DFT results

## NaInSn2 (P212121), temperature: 300, carriers: holes, doping: 19
AMSET, without screening, in r2SCAN with spin-orbit coupling results
Seebeck coefficient with 10¹⁹ holes per cm³ at 300 K by AMSET: 307 μV/K

## Y2SiO4S (Pbcm)
r²SCAN results
mean electron mass: 0.78 m_e

## alluaudite-type NaMnFe2(PO4)3
r2SCAN+U results
elastic constant (C11): 137 GPa
elastic constant (C12): 59.6 GPa
elastic constant (C13): 71.1 GPa
elastic constant (C22): 182 GPa
elastic constant (C23): 84.3 GPa
elastic constant (C33): 237 GPa

## MgWPd6 (P4/mmm)
r²SCAN results
energy of formation: -0.29 eV/atom

## Cu2RhTiO6 (P21)
r²SCAN results
volume: 10.2 Å³/atom

## orthorhombic EuCoO3
r2SCAN+U results
electron density of states mass: 5.3 m_e
effective density of conduction states at 300 K: 3.1e+20 per cm³
distance to the next conduction band of its spin: 0.00 eV
distance to the conduction bottom of the other spin: 1.10 eV
hole mass: 3.3 m_e
hole density of states mass: 2.5 m_e

## Ca(AsF6)F (P-1)
r²SCAN results
electron Frohlich coupling: 5.48
electron polaron binding: 280 meV
electron polaron mass: 5.3 m_e
hole Frohlich coupling: 37.4
mean longitudinal polar phonon: 47 meV

## LiTl(CN)4 (P-43m)
r²SCAN results
mean electron mass: 3.09 m_e

## Sc2ZrAl2 (Cmcm)
r²SCAN results
energy of formation: -0.39 eV/atom

## C2Cl4N3P (Cmcm)
r2SCAN+D3(BJ) results
remark: doubtful
mean electron mass: 4.38 m_e

## ordered Mg0.8Hg0.2S (C2/m)
r2SCAN+rVV10 results
energy above competing phases: 36 meV/atom

## MgWN2 (P21/m)
r²SCAN results
energy of formation: -0.83 eV/atom

## S (C2221), +1.5% (001) biaxial strain
HSE06+D3 results
longest distance from S to its first shell of neighbours: 2.007 Å
strain normal to the (001) plane: -0.268 %

## NbCoIrZn (F-43m), (100) surface, ending in half a plane of CoIr over NbZn
r²SCAN results
surface energy: 2.82 J/m2

## Sc3HfRh4 (R-3m)
r²SCAN results
interband ε2 (0.5 eV): 51
interband ε2 (0.75 eV): 25
interband ε2 (1 eV): 21
interband ε2 (1.25 eV): 18
interband ε2 (1.5 eV): 16
interband ε2 (2 eV): 10

## amorphous SnO2/Al2O3-doped In2O3 (14.8 mol% SnO2 and 6.5 mol% Al2O3)
r2SCAN+rVV10 results
remark: a learned potential made the glass; this method failed its lab check; its conductivities tend to be low
Allen-Feldman thermal conductivity (100 K): 0.443 W/(m K)
Allen-Feldman thermal conductivity (150 K): 0.586 W/(m K)
Allen-Feldman thermal conductivity (200 K): 0.685 W/(m K)
Allen-Feldman thermal conductivity (250 K): 0.753 W/(m K)
Allen-Feldman thermal conductivity (400 K): 0.854 W/(m K)
Allen-Feldman thermal conductivity (500 K): 0.884 W/(m K)

## LaNiPd (P-6m2)
r²SCAN results
plasma frequency: 3.11 eV
rms Fermi velocity: 2.65 ×10⁵ m/s
resistivity times mean free path: 16.8 ×10⁻¹⁶ Ω m²
lowest plasma frequency: 3.07 eV
highest plasma frequency: 3.20 eV
resistivity times mean free path along best axis: 15.6 ×10⁻¹⁶ Ω m²

## YSn2 (Cmcm)
r²SCAN results
mean linear thermal expansion (1000 K): 15.1 ppm/K

## Na2Pt3O8 (C2/m)
r2SCAN + spin-orbit coupling results
magnetic anisotropy constant: 14.6 MJ/m³
magnetic anisotropy energy: 5.2 meV per magnetic atom
spin magnetisation: 0.14 T

## Mg6PdIn3 (P4/mmm)
r2SCAN+rVV10 results
shear modulus: 22 GPa
Young's modulus: 58 GPa

## NiPt5Al2 (Pbam)
r²SCAN results
electrons per atom (filled shells, Ni 3d): 8.7
band centre from the Fermi level (filled shells, Ni 3d): -1.98 eV
electrons per atom (filled shells, Pt 5d): 9.0
band centre from the Fermi level (filled shells, Pt 5d): -3.66 eV
electrons per atom (filled shells, Al 3p): 2.1
band centre from the Fermi level (filled shells, Al 3p): -4.97 eV

## thenardite-type Ag2SO4
r2SCAN + spin-orbit coupling results
undoped conductivity over relaxation time (a, 900 K): 0.00032 ×10¹⁸ per Ω m s
undoped conductivity over relaxation time (b, 900 K): 0.00033 ×10¹⁸ per Ω m s
undoped conductivity over relaxation time (c, 900 K): 0.00041 ×10¹⁸ per Ω m s

## Ca4PoTe3 (Pm-3m)
GAM results
bulk modulus: 31 GPa

## TlIn2F7 (Cmmm)
r²SCAN results
field gradient Vzz (Tl): -6.61 ×10²¹ V/m²
field gradient's asymmetry (Tl): 0.75
field gradient Vzz (In): 2.58 ×10²¹ V/m²
field gradient's asymmetry (In): 0.86
quadrupole coupling size (In): 48.1 MHz
highest NQR line (In): 7.51 MHz

## wurtzite AgI
HSE06 results
electronic permittivity: 4.38
refractive index: 2.09
birefringence: 0.015
reflectance below the gap: 0.125
electronic polarisability: 8.76 Å³ per formula unit
observed: electronic permittivity = 4.2 (β (wurtzite)), refractive index = 2.21 (iodargyrite, at 589 nm), size of the birefringence = 0.01 (iodyrite, single crystal, at 589 nm)

## LiAgCu4Ga2S8 (Amm2), +2% (010) biaxial strain
r2SCAN-L results
density of states within about 0.4 eV of the Fermi level: 0.677 states/eV per atom

## CaSi7N10 (Pc)
r²SCAN results
remark: signs depend on the cell's orientation
Pockels coefficient (r33): 2.93 pm/V
Pockels coefficient (r13): 2.41 pm/V
Pockels coefficient (r53): -1.92 pm/V
Pockels coefficient (r23): -1.72 pm/V
Pockels coefficient (r11): 0.90 pm/V
Pockels coefficient (r51): 0.62 pm/V

## CaAuSb (P63mc)
r2SCAN-L results
remark: doubtful: the average over energy may be far from the value at the Fermi level itself, and can even change the other way
density of states within about 0.2 eV of the Fermi level: 0.034 states/eV per atom

## Cs2K2GaI5 (C2)
HSE06 results
computed band gap: 3.89 eV

## B19 MoPt, under +2.4% shear between [010] and [001]
MEAM (force field) results
remark: without LO-TO splitting
top optical phonon: 338 cm-1

## Fe6NiPt (Cmmm)
r²SCAN results
interband ε2 (3 eV): 14
interband ε2 (5 eV): 6.1

## ZnS (P3m1), Pm_Zn, Wyckoff position 1b at (1/3, 2/3, 0.38), growth conditions that minimize the defect formation energy
r2SCAN with HSE06 band edges results
remark: further charges may be stable
formation energy with Fermi level in mid gap: 1.29 eV